Simulation summary

| crystal | space group | case | functional | refractive index at 193 nm | Im(ñ) at 193 nm |
|---|---|---|---|---|---|
| Al4GaN4As | I-4m2 | -1.5% uniaxial strain along [001] | MVS | 3.174 | 1.492 |